[HSE06] Rb3TlMn2Cl9 in P-3m1, no. 164: calculated bandgap = 0.19 eV
[r2SCAN-L] Mn5Fe in Amm2: calculated bandgap = 0.00 eV
[r²SCAN] Ti2HgBC in R-3m, no spin: calculated bandgap = 0.00 eV
[HSE06] Ag2CdSiSSe3 in Cm, no. 8: calculated bandgap = 1.47 eV
[r2SCANh] hexagonal perovskite Ba5Nb4O15, on the r2SCAN structure: calculated bandgap = 3.99 eV [experimental value: band gap = 3.85 eV (layered perovskite)]
[r²SCAN] Y12Pd6In in Im-3, no. 204: calculated bandgap = 0.00 eV
[r²SCAN] CeMgNi2As2 in P-3m1: calculated bandgap = 0.00 eV
[HSE06] TiV2Se4S2 in P3m1, no. 156: calculated bandgap = 0.22 eV